Computed values

| Compound | Space group | Functional | Result |
|---|---|---|---|
| Ba3CrO6 | Cmc21, no. 36 | r2SCAN meta-GGA | unit-cell volume (Z = 4) 807.6 Å³ |
| ScTiC2 | P63/mmc, no. 194 | r2SCAN meta-GGA | unit-cell volume (8 atoms) 90.88 Å³; volume per atom 11.36 Å³ |
| Gd4NiO4Se4 | C2/m, no. 12 | r2SCAN meta-GGA | unit-cell volume 487.0 Å³; number of atoms in the cell 26 |
| TlCuSc2Se4 | R3m, no. 160 | r2SCAN meta-GGA | unit-cell volume (hexagonal axes) 569.8 Å³; number of formula units Z 3 |
| hexagonal La2O2S | - | DFT (PBE) | unit-cell volume 99.80 Å³; number of atoms in the cell 5 |
| ZrCoNiIn | F-43m, no. 216 | HSE06 hybrid DFT | unit-cell volume 252.4 Å³; number of atoms in the cell 16 |
| TaNb2CrN2 | P4/nmm | r2SCAN meta-GGA | unit-cell volume 146.0 Å³; number of atoms in the cell 12 |
| MgLi2 | Fd-3m, no. 227 | PW91 | unit-cell volume (Z = 8) 479.7 Å³ |
| Sr2CaTeO6 | P21/c | HSE06 hybrid DFT | unit-cell volume (20 atoms) 278.4 Å³; volume per atom 13.92 Å³ |
| SnS2 | I-42d, no. 122 | r2SCAN meta-GGA | unit-cell volume (12 atoms) 347.4 Å³ |
| Ti19N20 | Pmmm, no. 47 | r2SCAN meta-GGA | unit-cell volume 749.6 Å³; number of atoms in the cell 78 |
| LaGa2 | P6/mmm, no. 191 | SevenNet-0 (machine-learned potential) | unit-cell volume (Z = 1) 72.28 Å³; volume per atom 24.09 Å³ |
| half-Heusler LiCdP | F-43m | r2SCAN meta-GGA | unit-cell volume 226.4 Å³; number of formula units Z 4 |
| BeHg3S4 | I-42m, no. 121 | WC | unit-cell volume (16 atoms) 352.3 Å³ |
| TiCu2Al | Fm-3m, no. 225 | AM05 | unit-cell volume 211.8 Å³; number of atoms in the cell 16 |
| Li5Ge | R32, no. 155 | r2SCAN meta-GGA | unit-cell volume (hexagonal axes, Z = 3) 288.2 Å³ |
| Cu3In3SiSe8 | P-4 | r2SCAN+rVV10 | unit-cell volume (Z = 1) 364.6 Å³ |
| Pd8GeP2 | C2/m | r2SCAN meta-GGA | unit-cell volume (22 atoms) 322.1 Å³ |
| Li2AgSn | F-43m, no. 216 | DFT-LDA | unit-cell volume (16 atoms) 261.2 Å³ |
| Rb2PuTa2O7 | I4/mmm, no. 139 | r2SCAN+U | unit-cell volume (24 atoms) 361.2 Å³; volume per atom 15.05 Å³ |
| AlIn | P4/mmm, no. 123 | DFT (PBEsol) | unit-cell volume (2 atoms) 42.41 Å³; volume per atom 21.21 Å³ |
| Ag4Y3SbO4S4 | I4mm, no. 107 | r2SCAN meta-GGA | unit-cell volume 543.9 Å³; number of formula units Z 2 |
| CdHgSTe | P4/mmm | DFT (PBEsol) | unit-cell volume 95.51 Å³; number of formula units Z 1; volume per atom 23.88 Å³ |
| Mg6HgS6Se | R3m, no. 160 | DFT (PBEsol) | unit-cell volume (hexagonal axes, 42 atoms) 984.5 Å³; volume per atom 23.44 Å³ |